Simulation summary

Within hybrid DFT (HSE06), PuTl3Sb2S6 (P-1) is found to have a calculated E_gap of 1.51 eV.

SnCdS2 (Amm2) was studied in TASK, where its calculated E_gap equals 0.00 eV.

Within hybrid DFT (HSE06), AuCuS (Cmcm) (on the lattice of AgCuS) is found to have a calculated E_gap of 0.64 eV.

Within DFT (r2SCAN), CrZrB2 (Amm2) is found to have a calculated E_gap of 0.00 eV.